Simulation summary

With HSE06 hybrid DFT, we obtain for KCaBe₂(BO₃)₂F(0001) surface (P-31c) (terminated by Be over BO₃, from the bulk band edges) an E_vac − E_VBM of 7.91 eV.